First-principles data

Sr$_3$Ni$_4$Ge$_4$ in No. 71 was studied in r2SCAN meta-GGA, where its bare intraband plasma frequency ħω_p equals 3.41 eV, its smallest eigenvalue of the unscreened plasma frequency tensor equals 2.08 eV, its lowest bulk plasmon energy equals 13.62 eV, its Q$_{LSP}$ (−ε′/ε″) at 633 nm equals 0.35, its α$_s$ (opaque sample) equals 44 % and its visible transmittance T$_{vis}$ at a film thickness of 10 nm equals 42 %. BaRh$_2$In in No. 194 was studied in r2SCAN meta-GGA, where its CIELAB lightness equals 74, its a* value equals -2, its CIELAB b* equals 1 and its metric chroma C*$_{ab}$ equals 2. the Sc$_5$Se$_5$S$_3$ (100) surface in No. 4 was studied in r²SCAN+rVV10, where its surface formation energy equals 0.61 J/m². Within r2SCAN meta-GGA, PbCrSeO$_6$ in No. 5 is found to have a convex hull distance ΔE$_{hull}$ of 111 meV/atom, an atomisation energy per atom of 4.19 eV/atom, a ρ$_{calc}$ of 6.25 g cm⁻³ and a formation energy per atom including spin-orbit coupling of -1.271 eV/atom. the Al$_4$Cr$_2$O$_9$ (0001) surface in No. 165 (outermost layer Cr, subsurface 3 O, from the bulk band edges) was studied in HSE06 hybrid DFT, where its surface electron affinity equals 0.11 eV. Within GGA-PBEsol, Gd$_3$NbO$_7$ in No. 20 is found to have a highest electromechanical coupling k² in the thickness-shear mode of 0.6 %, a max. e31,f (clamped film) of 0.57 C/m² and a highest figure of merit for piezoelectric energy harvesting of 1.0 GPa. the HfTi$_2$AlN (110) surface in No. 63 (d$_{slab}$ = 6.0 Å) was studied in GGA-PBEsol, where its surface formation energy equals 2.51 J/m². Within r2SCAN meta-GGA, LaInGa in No. 156 is found to have a nearest-neighbour In–Ga distance of 2.65 Å and a nearest-neighbour La–Ga distance of 3.27 Å. Within r2SCAN meta-GGA, Gd$_3$MgAlS$_7$ in No. 173 is found to have a formation energy from the elements of -2.02 eV/atom. K2Cd(N3)4 in C2/m was studied in r2SCAN meta-GGA, where its ρ$_{calc}$ equals 2.49 g cm⁻³. Within r²SCAN+rVV10, SrMo$_6$Te$_8$ in No. 148 is found to have a magnitude of the Mo quadrupole coupling constant of 1.86 MHz and a frequency of the uppermost Mo NQR line of 0.543 MHz. MnRh6Ga5 in Cmmm was studied in r2SCAN meta-GGA, where its elastic shear modulus equals 91.2 GPa, its Young's modulus E equals 239 GPa, its Poisson coefficient equals 0.31, its ρ$_{calc}$ equals 10.4 g cm⁻³, its bulk modulus equals 208 GPa and its elastic anisotropy index Aᵁ equals 0.06.